| Crystal | Symmetry | Functional | Result |
|---|---|---|---|
| In5NP2Sb2 | Cm | MACE-MPA-0 (machine-learned potential) | unit-cell volume (Z = 2) 553.2 Å³ |
| TaNb2P3 | P-3m1 | PET-OMAD-S (machine-learned potential) | unit-cell volume 95.43 Å³; number of atoms in the cell 6 |